Computed values

r2SCAN meta-GGA predicts that Ti2NbCu2Zn5 in P4/mbm has a plasma frequency of 2.16 eV, a rms Fermi velocity of 2.39 ×10⁵ m/s, a resistivity times mean free path of 26.6 ×10⁻¹⁶ Ω m², a lowest plasma frequency of 2.05 eV, a highest plasma frequency of 2.21 eV and a resistivity times mean free path along best axis of 26.0 ×10⁻¹⁶ Ω m².